First-principles data

## tetragonal Mg1 N1 Ti1 Y2 [P4/mmm, tetragonal]
r²SCAN results
Y 4d contribution to N(EF) in states per eV per Y atom: 0.76
Ti 3d contribution to N(EF) in states per eV per Ti atom: 1.07
N 2p contribution to N(EF) in states per eV per N atom: 0.037

## monoclinic Ni2 Pd4 Zn1 [C2/m, monoclinic]
r²SCAN results
Ni 3d contribution to N(EF) in states per eV per Ni atom: 1.43
Pd 4d contribution to N(EF) in states per eV per Pd atom: 0.55
Zn 3d contribution to N(EF) in states per eV per Zn atom: 0.010

## Sc4NiAl [F-43m]
r²SCAN results
Sc 3d contribution to N(EF) in states per eV per Sc atom: 0.83
Ni 3d contribution to N(EF) in states per eV per Ni atom: 0.27
Al 3p contribution to N(EF) in states per eV per Al atom: 0.24

## rhombohedral Mn2 S6 Sc1 Zr1 [R3, rhombohedral]
r²SCAN results
Mn 3d contribution to N(EF) in states per eV per Mn atom: 0.32
Sc 3d contribution to N(EF) in states per eV per Sc atom: 0.091
Zr 4d contribution to N(EF) in states per eV per Zr atom: 0.15
S 3p contribution to N(EF) in states per eV per S atom: 0.21

## hexagonal C2 Cr4 P1 Zn1 [P-6m2, hexagonal]
r²SCAN results
Cr 3d contribution to N(EF) in states per eV per Cr atom: 0.91
Zn 3d contribution to N(EF) in states per eV per Zn atom: 0.006
C 2p contribution to N(EF) in states per eV per C atom: 0.19
P 3p contribution to N(EF) in states per eV per P atom: 0.42

## cubic Ga1 Mg1 Sr2 [Fm-3m, cubic]
r²SCAN results
Sr 4d contribution to N(EF) in states per eV per Sr atom: 0.64
Ga 4s contribution to N(EF) in states per eV per Ga atom: 0.029
Ga 4p contribution to N(EF) in states per eV per Ga atom: 1.11

## hexagonal La1 Pd6 Sb4 [P-6m2, hexagonal]
r²SCAN results
La 5d contribution to N(EF) in states per eV per La atom: 0.40
La 4f contribution to N(EF) in states per eV per La atom: 0.10
Pd 4d contribution to N(EF) in states per eV per Pd atom: 0.22
Sb 5s contribution to N(EF) in states per eV per Sb atom: 0.066
Sb 5p contribution to N(EF) in states per eV per Sb atom: 0.36

## tetragonal Al3 Au1 Ca2 Ga4 [P-4m2, tetragonal]
r²SCAN results
Ca 3d contribution to N(EF) in states per eV per Ca atom: 0.21
Au 5d contribution to N(EF) in states per eV per Au atom: 0.091
Ga 4s contribution to N(EF) in states per eV per Ga atom: 0.044
Ga 4p contribution to N(EF) in states per eV per Ga atom: 0.23
Al 3p contribution to N(EF) in states per eV per Al atom: 0.13

## monoclinic Ca3 Mg2 Sn4 [C2/m, monoclinic]
r²SCAN results
Ca 3d contribution to N(EF) in states per eV per Ca atom: 0.17
Sn 5s contribution to N(EF) in states per eV per Sn atom: 0.028
Sn 5p contribution to N(EF) in states per eV per Sn atom: 0.25

## Zr3Ni2IrAl3 [P-62m]
r²SCAN results
Zr 4d contribution to N(EF) in states per eV per Zr atom: 0.90
Ni 3d contribution to N(EF) in states per eV per Ni atom: 0.44
Ir 5d contribution to N(EF) in states per eV per Ir atom: 0.37
Al 3p contribution to N(EF) in states per eV per Al atom: 0.42

## orthorhombic Pd7 Y1 Zn5 [Imm2, orthorhombic]
r²SCAN results
Y 4d contribution to N(EF) in states per eV per Y atom: 0.41
Pd 4d contribution to N(EF) in states per eV per Pd atom: 0.20
Zn 3d contribution to N(EF) in states per eV per Zn atom: 0.009

## tetragonal As3 Ge1 La2 Pd4 [P-4m2, tetragonal]
r²SCAN results
La 5d contribution to N(EF) in states per eV per La atom: 0.37
La 4f contribution to N(EF) in states per eV per La atom: 0.085
Pd 4d contribution to N(EF) in states per eV per Pd atom: 0.27
Ge 4s contribution to N(EF) in states per eV per Ge atom: 0.054
Ge 4p contribution to N(EF) in states per eV per Ge atom: 0.35
As 4s contribution to N(EF) in states per eV per As atom: 0.039